crystal & symmetry & experiment & method & result \\
\hline
CuFeO(AsO4) & C2/c & - & r2SCAN & density 4.96 g/cm³; cohesive energy 4.47 eV/atom \\
monoclinic TaON & P2₁ & - & r2SCAN & density 10.74 g/cm³; energy above competing phases 102 meV/atom; cohesive energy 7.27 eV/atom \\
monoclinic ordered Hg₀.₅Cd₀.₅O & Cm & - & r2SCAN & density 9.31 g/cm³; energy above competing phases 23 meV/atom; cohesive energy 2.63 eV/atom \\
orthorhombic cesium iron selenide CsFeSe₂ & Immm & - & PBE & density 4.31 g/cm³; energy above competing phases -48 meV/atom; cohesive energy 3.51 eV/atom \\
rhombohedral rubidium lanthanum sulfide RbLaS₂ & R3̄m & a = 4.292, c = 22.89 Å (α-NaFeO2 type, X-ray diffraction) & PBEsol & density 4.023 g/cm³; mean distance to the nearest neighbour 3.003 Å; lattice constant a 4.269 Å; lattice constant c 22.64 Å; mean distance from the Rb site to its 6 nearest neighbours 3.350 Å \\
monoclinic In₂PS & P2/m & - & r2SCAN & density 4.28 g/cm³; energy above competing phases 78 meV/atom; cohesive energy 3.25 eV/atom \\
tetragonal ThSbSe & P4/nmm & - & r2SCAN & density 8.90 g/cm³; energy above competing phases 35 meV/atom; cohesive energy 5.12 eV/atom; states at Fermi level 0.44 per eV per atom \\
trigonal silver tantalum niobium sulfide AgTaNbS₄ & P3m1 & - & r2SCAN+rVV10 & density 6.46 g/cm³; energy above competing phases 18 meV/atom; cohesive energy 5.42 eV/atom; states at Fermi level 0.36 per eV per atom \\